Computed values

We ran LDA on C1 Ga1 Re2 (P6₃/mmc, no. 194) (remark: doubtful: it includes the strain energy of another functional's geometry) and found that its formation energy is 0.29 eV/atom.